Calculated properties

graphitic ZnO | DFT (r2SCAN) | unit cell volume: 45.28 Å³ | number of atoms in the cell: 4 | volume per atom: 11.32 Å³